Computed values

r2SCAN predicts that MgCdZn2O4 (I-42m) has a Frohlich constant for electrons of 0.841, an electron polaron binding energy E_p of 57 meV, a polaron mass for electrons of 0.27 m_e, a Fröhlich electron-phonon coupling parameter for holes of 2.32, a hole polaron binding energy of 160 meV and a m* (hole polaron) of 2.7 m_e.

r²SCAN+U gives CuMg14VO16 (Pmmm) a site-projected magnetic moment of Cu of 0.32 Bohr magnetons and a site-projected magnetic moment of V of 1.82 Bohr magnetons.

r2SCAN predicts that Ni–Pt–Au–P glass (44 at.% Ni, 16 at.% Pt, 15 at.% Au and 25 at.% P) (remark: a learned potential made the glass) has a harmonic specific heat at 100 K of 0.158 J/(g K), a harmonic specific heat at 150 K of 0.199 J/(g K), a harmonic specific heat at 200 K of 0.222 J/(g K), a harmonic specific heat at 250 K of 0.235 J/(g K), a harmonic specific heat at 300 K of 0.243 J/(g K) and a harmonic specific heat at 400 K of 0.252 J/(g K).

r²SCAN+rVV10 predicts that LaScC (Pmmn) has an energy per unit area required to peel a layer from the bulk of 64.5 meV/Å^2, a per-atom exfoliation energy of 176 meV atom⁻¹, a single-layer electronic density of states at the Fermi energy of 0.66 per eV per atom, a work function W of the 2D sheet of 2.59 eV and a net moment μ_net of the free-standing layer of 1.26 μB per formula unit.

r2SCAN predicts that the (110) surface of Ag3PO4 (I-42m) (ending in half a plane of Ag over O, from the bulk band edges) has a surface electron affinity of 5.94 eV.

r²SCAN with HSE06's shift predicts that amorphous Ga–In–Ge–Se (16 at.% Ga, 15 at.% In, 30 at.% Ge and 39 at.% Se) (remark: a learned potential made the glass) has a RI at 1550 nm of 3.983.

LDA gives the point defect Mo_{Ir} in NbIr3 (Pm-3m) (substituted fraction x = 1/24) (remark: doubtful: it includes the strain energy of another functional's geometry) a substitution energy of 0.91 eV.

r²SCAN+rVV10 predicts that HfIrAg (Cmcm) has a N(E) within ~0.2 eV of E_F of 0.386 states/eV per atom.

r²SCAN and HSE06 predicts that MnScInS3 (Cmcm) (remark: has imaginary modes) has an optical permittivity ε_opt of 7.96, a refractive index of 2.82, a refractive index anisotropy (Δn) of 0.037, an electronic zero-frequency reflectivity R(0) of 0.227, an α_e of 22.1 Å³ per formula unit and a maximum polar-mode LO frequency ω_LO of 384 cm^-1.

r2SCAN predicts that In3SnO6 (R-3) has an arithmetic mean of the phonon frequencies of 288 cm^-1, a Debye temperature from the first moment of the phonon density of states of 552 K, a maximum phonon gap of 35 cm^-1, an energy of zero-point lattice vibrations of 53.5 meV atom⁻¹ and a specific heat at constant volume at 298 K of 0.372 J/(g K).

r2SCAN predicts that TiTaMnFe (F-43m) has a 450 nm reflectance of 62 %, a 550 nm reflectance of 58 %, a 633 nm reflectance of 57 % and a 650 nm reflectance of 57 %.

r2SCAN predicts that β-CuSCN (P6_3mc) has an average self-force constant of Cu of 81 N/m, an average self-force constant of C of 749 N/m, an average self-force constant of N of 648 N/m and an average self-force constant of S of 240 N/m.

r2SCAN gives FeNi3 (10-11) (P6_3/mmc) (outermost layer 2 Ni, subsurface FeNi) a surface energy σ of 2.61 J m-2.

r2SCAN predicts that Sr4Ir6O19 (I23) (remark: may be too low, without LO-TO splitting) has a maximum phonon wavenumber of 723 cm^-1.

r2SCAN gives Cs2La2Bi2S (I4/mmm) a volume per atom of 44.2 Å3/atom.

r²SCAN+U predicts that Ra2YCr3O8 (P4/mmm) has a L* of 50, a CIELAB red-green coordinate a* of -2, a CIELAB b* of 1 and a C* (CIELAB color) of 2.